Task: estimate the r²SCAN+D3(BJ) result for TaSTe in R3m.
Answer: unit cell volume (hexagonal axes, Z = 3) 206.9 Å³

Q: What does PBE give for orthorhombic HfTaNb2Si4 in Pmmm?
A: The unit cell volume is 130.1 Å³ and the number of formula units Z is 1.

Q: What does r2SCAN give for cubic TaRuAs in F-43m?
A: The unit cell volume is 209.0 Å³ and the number of atoms in the cell is 12.

Q: What does r2SCAN give for triclinic Sc13Hf2 in P-1?
A: The unit cell volume is 360.9 Å³, the number of atoms in the cell is 15 and the volume per atom is 24.06 Å³.

Q: What does PBE give for WCu2Al in Fm-3m (remark: doubtful)?
A: The unit cell volume is 218.4 Å³ and the number of formula units Z is 4.

Q: What does HSE06 give for tetragonal Sc3RuLi2 in P4/mmm (remark: doubtful)?
A: The unit cell volume (6 atoms) is 123.7 Å³.

Q: What does r2SCAN give for post-titanite CaGe2O5?
A: The unit cell volume is 347.2 Å³ and the number of atoms in the cell is 32.

Task: estimate the PBEsol result for tetragonal PuOs2Ge2 in I4/mmm.
Answer: unit cell volume 174.0 Å³ and number of formula units Z 2

Task: estimate the PBEsol result for monoclinic SnSi4O9 in C2.
Answer: unit cell volume 311.3 Å³ and number of atoms in the cell 28

Q: What does HSEsol give for rhombohedral In3GaPSb3 in R3m?
A: The unit cell volume (hexagonal axes) is 723.4 Å³, the number of formula units Z is 3 and the volume per atom is 30.14 Å³.

Task: estimate the r²SCAN+U result for monoclinic K2VH2F8 in P21/c.
Answer: unit cell volume 356.5 Å³ and number of atoms in the cell 26

Q: What does SevenNet-0+D3(BJ) (machine-learned potential) give for C10H10F6IN2P in C2/m?
A: The unit cell volume is 719.8 Å³, the number of formula units Z is 2 and the volume per atom is 12.00 Å³.

Task: estimate the r2SCAN result for reidite (ZrSiO4) in I41/a.
Answer: unit cell volume 236.6 Å³ and number of formula units Z 4

Task: estimate the r2SCAN result for BaSnMo2O6 in R3m.
Answer: unit cell volume (hexagonal axes) 397.5 Å³ and number of atoms in the cell 30

Q: What does r²SCAN+rVV10 give for monoclinic Fr2CdSnPo4 in C2?
A: The unit cell volume is 720.6 Å³ and the number of atoms in the cell is 16.

Q: What does r2SCAN give for monoclinic Ti4O3N2 in C2/m?
A: The unit cell volume (18 atoms) is 181.1 Å³ and the volume per atom is 10.06 Å³.

Q: What does r²SCAN-L give for trigonal SrBeAsH in P3m1?
A: The unit cell volume is 65.17 Å³ and the number of formula units Z is 1.

Task: estimate the PBE result for orthorhombic SmNiCd4 in Cmcm.
Answer: unit cell volume 530.2 Å³ and number of atoms in the cell 24

Task: estimate the MACE-MPA-0 (machine-learned potential) result for trigonal TaSi2C3 in P3m1.
Answer: unit cell volume 142.0 Å³ and number of atoms in the cell 12

Task: estimate the rev-vdW-DF2 result for GePb2C2Sn in P3m1.
Answer: unit cell volume 134.2 Å³, number of formula units Z 1 and volume per atom 22.37 Å³

Task: estimate the r²SCAN+U+rVV10 result for monoclinic CrAmI6 in C2/m.
Answer: unit cell volume (16 atoms) 648.5 Å³ and volume per atom 40.53 Å³

Task: estimate the MACE-MPA-0 (machine-learned potential) result for La2MnZnAs2S2 in P-4m2.
Answer: unit cell volume (8 atoms) 183.6 Å³

Q: What does r2SCAN give for tetragonal VCu2Ni in I-4m2?
A: The unit cell volume is 93.90 Å³, the number of atoms in the cell is 8 and the volume per atom is 11.74 Å³.

Q: What does PBE give for triclinic CuMnO2 in P-1?
A: The unit cell volume is 47.35 Å³ and the number of atoms in the cell is 4.